Simulation summary

r2SCAN+U predicts that KCr(C2O4)2·2H2O (space group C2/m) has a 3p-projected electron count per K site in the occupied bands of 6.0, an occupied K 3p band centre relative to the VBM of -11.13 eV, a 3d-projected electron count per Cr site in the occupied bands of 4.1, an occupied Cr 3d band centre relative to the VBM of -2.15 eV, a 1s-projected electron count per H site in the occupied bands of 0.4 and an occupied H 1s band centre relative to the VBM of -7.86 eV.